Simulation summary

PET-MAD-S 1.6 (machine-learned potential) gives Ta2O5 in C2/m a conventional cell volume (14 atoms) of 242.2 Å³.

r2SCAN gives Cd3YCsTe5 in R3m a unit cell volume (hexagonal axes, 30 atoms) of 1116 Å³.

vdW-DF3-opt2 gives P in Im-3m a unit cell volume (2 atoms) of 28.83 Å³ and a volume per atom of 14.42 Å³.

r2SCAN predicts that Ag2Sr2Ge in C2/c has a unit cell volume (20 atoms) of 515.8 Å³ and a volume per atom of 25.79 Å³.

PET-MAD-S 1.6 (machine-learned potential) gives InGeTe2 in Fd-3m a volume of the conventional unit cell of 1821 Å³ and a number of atoms in the cell of 64.

MACE-MPA-0 (machine-learned potential) predicts that La2Mg2Sb2As in I4/mmm has a unit cell volume (Z = 2) of 407.5 Å³.

rev-vdW-DF2 predicts that PtSr2Ge in Amm2 has a cell volume of 230.9 Å³, a number of formula units Z of 2 and a volume per atom of 28.86 Å³.

r2SCAN gives wurtzite InAs in P63mc a conventional cell volume (Z = 2) of 114.0 Å³.

r2SCAN gives Co2RhIrHf4 in Amm2 a conventional cell volume of 268.9 Å³ and a number of formula units Z of 2.

r2SCAN predicts that HfZrO4 in R-3m has a unit cell volume (hexagonal axes) of 195.9 Å³ and a number of atoms in the cell of 18.

LAK predicts that V6GeSi in Pm-3 has a unit cell volume of 108.2 Å³, a number of formula units Z of 1 and a volume per atom of 13.53 Å³.

r2SCAN gives ZrSn2 in P6222 a cell volume (9 atoms) of 205.2 Å³.

r2SCAN+rVV10 gives NbCl4 in C2/m a volume of the conventional unit cell of 480.7 Å³ and a number of formula units Z of 4.

r2SCAN+D4 gives NO3Br in P212121 a cell volume of 313.4 Å³ and a number of formula units Z of 4.

r2SCAN gives Sc5As2Se2 in Cmce a volume of the conventional unit cell (36 atoms) of 708.1 Å³.

LDA gives TiZrS4 in P2/m a volume of the conventional unit cell of 114.4 Å³ and a number of atoms in the cell of 6.

PET-OMAD-S+D3(BJ) (machine-learned potential) predicts that SnSSe in C2/m has a volume of the unit cell of 267.8 Å³ and a number of atoms in the cell of 12.

PBEsol predicts that TiVGe in P4/nmm has a conventional cell volume (Z = 2) of 87.80 Å³.

r2SCAN+rVV10 gives Fr5InTe4 in P-42m a unit cell volume (10 atoms) of 573.9 Å³ and a volume per atom of 57.39 Å³.

r2SCAN+rVV10 predicts that AuRa2I3 in P21/m has a volume of the unit cell (Z = 2) of 492.1 Å³.

r2SCAN+U predicts that Fe15MnRb16F48 in Fmmm has a volume of the unit cell of 4678 Å³ and a number of atoms in the cell of 320.

PBE gives IrNa4O4 in I4/m a unit cell volume of 244.2 Å³, a number of atoms in the cell of 18 and a volume per atom of 13.56 Å³.

PBEsol gives CuGaSnTe4 in I-4 a unit cell volume (14 atoms) of 420.9 Å³.

PBE gives rock-salt BaSe in Fm-3m a cell volume (8 atoms) of 298.7 Å³.